Calculations on Li5Fe5Ti2O12 in C2, no. 5 with r2SCAN+U yield a volume of 9.4 Å³/atom.
With GGA-PBEsol, we obtain for BaMgTe2 in P4/mmm, no. 123 a volume of 35.5 Å³/atom.
Calculations on Co5NiIn6 in Cmmm, no. 65 with PET-OMat-S (machine-learned potential) yield a volume of 15.3 Å³/atom.
Calculations on VMnCoGa in P-43m, no. 215 with r²SCAN yield a volume of 12.3 Å³/atom.
Calculations on NiIr in R-3m with r²SCAN yield a volume of 12.7 Å³/atom.
With HSE, we obtain for TaMo15 in Pm-3m, no. 221 a volume of 15.5 Å³/atom.
With r²SCAN, we obtain for Co21Ga2B6 in Fm-3m, no. 225 a volume of 9.7 Å³/atom.
With r2SCAN+rVV10, we obtain for rock-salt scandium monobismuthide a volume of 26.8 Å³/atom.
With r²SCAN, we obtain for Rh2ZrAl in I4/mmm, no. 139 a volume of 15.6 Å³/atom.
With MACE-MPA-0 (machine-learned potential), we obtain for Nb5Mn in Cmmm, no. 65 a volume of 17.1 Å³/atom.
With PET-OMat-S (machine-learned potential), we obtain for Rh2AgIn in P4/mmm, no. 123 a volume of 16.5 Å³/atom.
With MACE-MPA-0 (machine-learned potential), we obtain for full-Heusler LiRh2Si a volume of 12.2 Å³/atom.